First-principles data

When Pd2Te (Fm-3m) is calculated with r2SCAN, from the optical spectrum, the plasma energy of the free electrons is 6.18 eV.
When Rb<sub>2</sub>Pd<sub>3</sub>PtO<sub>6</sub> (No. 166) is calculated with r²SCAN, the magnetic moment is 0.0 μB per atom.
We ran r²SCAN on CsScO2 (Fd-3m) and found that its magnetic moment is 0.0 μB per atom.
When CaInSe (No. 129) is calculated with r2SCAN+rVV10, the least plasma energy over polarisations is 1.72 eV, the share of sunlight that a flat surface absorbs is 45 %, the plasmonic quality −ε1/ε2 at 633 nm is 0.50, the reflectance at 633 nm is 59 %, the transmittance of daylight through a film 10 nm thick is 74 % and the contrast of the reflectance between polarisations at 633 nm is 49 points.
We ran r²SCAN on Sc<sub>2</sub>TcO<sub>5</sub> (No. 15) and found that its largest atomic moment is 1.69 μB, its magnetisation is 0.00 T and its lead of parallel spins over the best other order is -23 meV per magnetic atom.
We ran r2SCAN+rVV10 on CrVAsBr<sub>2</sub> (No. 164) and found that its density is 5.22 g/cm³, its energy above competing phases is 76 meV/atom and its cohesive energy is 3.80 eV/atom.
We ran PBEsol+D3 on Nowotny–Juza LiMgAs and found that its calculated band gap is 1.5 eV.
We ran r2SCAN+U on CuCoMnF6 (C2) and found that its largest atomic moment is 4.17 μB, its magnetisation is 0.77 T and its lead of parallel spins over the best other order is -48 meV per magnetic atom.